Computed values

Formula	Symmetry	Functional	Lowest optical phonon at the zone centre (negative if imaginary) [cm⁻¹]
PtNa2I6	#148	PET-OMat-S+D3(BJ) (machine-learned potential)	38.22